DFT results

NBrCl (P-1) | r2SCAN+rVV10 | E<sub>form</sub> -0.09 eV atom⁻¹